Y₄CoAu₃ [#123]
functional: r2SCAN meta-GGA
CIELAB lightness: 68
a* value: 5
CIELAB b*: 4
C*: 6

SrMg₅In₂ [#71], point defect Al(In), substituted fraction x = 1/6
functional: r2SCAN meta-GGA
substitutional energy: 0.6 eV